DFT results

With PBEsol+DMFT, we obtain for P substituting for N (next to 3 Mo and 3 W) in WMo2CrN4 (P-6m2) (1 in 16) a largest long-lived d-shell local moment in the paramagnetic state of 0.743 μB and a largest instantaneous d-shell magnetic moment of 2.056 μB.